Calculations on Bi₃W₂SbO₁₂ (P1, #1) with r2SCAN (remark: signs depend on the cell's orientation) yield a SHG coefficient d31 of 0.49 pm/V, a SHG coefficient d12 of 0.31 pm/V, a SHG coefficient d32 of 0.30 pm/V and a SHG coefficient d14 of 0.14 pm/V. With r2SCAN, we obtain for YAgSe2 (P212121) (remark: signs depend on the cell's orientation) a SHG coefficient d14 of -0.76 pm/V.